| Crystal | Theory | Remark | n-type barrier height [eV] | p-type barrier height [eV] |
|---|---|---|---|---|
| Ti<sub>3</sub>Sb–ZnO(10-10) interface | r2SCAN with HSE06 band edges | this method failed its lab check | -0.43 | 2.93 |